Ni12Ge4SiTe7 (space group R3m, rhombohedral)
functional: r²SCAN
volume of the unit cell (hexagonal axes): 1348 Å³
number of formula units Z: 3